Computed values

Formula & Symmetry & System & Method & Remark & Result \\
\hline
monoclinic ordered LaMg$_{0.5}$Zn$_{1.5}$Pt & Cm, No. 8 & - & DFT-r2SCAN & - & absorption cross section per particle volume (C$_{abs}$/V) for a small sphere immersed in water, 400 to 700 nm 16 μm²/μm³; absorption cross section per particle volume (C$_{abs}$/V) for a small sphere immersed in water, 700 to 1350 nm 6.2 μm²/μm³ \\
bcc tungsten(110)/gadolinium oxide (110) junction & - & - & r2SCAN+rVV10 & this method failed a lab check: work of separation & work of separation W$_{sep}$ 1.65 J m⁻² \\
tetragonal Ni$_2$MnGa & I4/mmm, No. 139 & - & DFT-r2SCAN & - & bare intraband plasma frequency ħω_p 6.76 eV; smallest eigenvalue of the unscreened plasma frequency tensor 6.11 eV; lowest-energy plasmon 15.21 eV; solar absorptance α$_s$ (opaque) 40 %; daylight transmission at 10 nm thickness 29 %; hyperbolic window width 0.00 eV \\
tetragonal LiBe$_2$AlTe$_4$ & I$\bar{4}$2m, No. 121 & - & r2SCAN+rVV10 & - & electron eff. mass (ab plane) 0.55 m0; electron effective mass along c 0.45 m0 \\
NaTeO2Cl & P21/m & - & DFT-r2SCAN & - & calculated E$_g$^dir 3.93 eV; calculated fundamental gap including spin–orbit effects 3.56 eV \\
monoclinic YFe$_4$Ni$_8$ & C2/m, No. 12 & neutral vacant Ni site (Va$_\text{Ni}$) (10-fold site), 26-atom supercell & DFT-r2SCAN & - & average outward breathing displacement of the defect's nearest neighbours -0.004 Å; maximum host-atom displacement Δr$_{max}$ 0.109 Å \\
monoclinic PdAgZn$_3$ & P2$_1$/m, No. 11 & - & DFT-r2SCAN & - & wavelength at the reflectance minimum 410 nm; R at the reflectance dip 42 % \\
rhombohedral Sn$_4$P$_3$ (tetratin triphosphide) & R$\bar{3}$m, No. 166 & - & DFT-r2SCAN & metallic, and in good metals electrons carry most of the heat & κ$_{el}$ at 300 K from the Wiedemann–Franz relation 34 W/mK; bulk-to-shear modulus ratio 1.33; longitudinal sound velocity 4.34 km s⁻¹; transverse elastic wave velocity v$_t$ 2.66 km s⁻¹; mean sound speed 2.94 km s⁻¹; T$_{Debye}$ 306 K; glass limit of κ$_{lat}$ 0.66 W/mK \\
tetragonal Ca$_5$AgAu$_4$ & P4/mmm, No. 123 & - & DFT-r2SCAN & metallic, and in good metals electrons carry most of the heat & bulk-to-shear modulus ratio 2.57; longitudinal sound velocity 3.21 km s⁻¹; transverse elastic wave velocity v$_t$ 1.62 km s⁻¹; mean sound speed 1.82 km s⁻¹; T$_{Debye}$ 188 K; glass limit of κ$_{lat}$ 0.43 W/mK \\
triclinic LiNpO$_2$(AsO$_4$) & P$\bar{1}$, No. 2 & - & r2SCAN+U & - & energy above hull (E$_{hull}$) 0.0 meV per atom; density 5.36 g cm⁻³ \\
orthorhombic Pd$_3$PtBi$_2$ & Immm, No. 71 & - & DFT-r2SCAN & - & Re ε$_r$ at 633 nm wavelength -9.9; imaginary relative permittivity (2nk) at 633 nm 29 \\
monoclinic Ni$_2$Pt & C2/m, No. 12 & - & DFT-r2SCAN & - & d$_{NN}$(Ni–Ni) 2.51 Å; nearest-neighbour bond length d(Ni–Pt) 2.53 Å \\